Simulation summary

NaGaO2 in Pna21 / r²SCANh / computed bandgap 4.45 eV